## Ba2HgO3 (Immm, No. 71)
r2SCAN+rVV10 results
ρ_calc: 7.66 g/cc
energy above the convex hull of competing phases: 77 meV per atom
E_coh: 4.35 eV per atom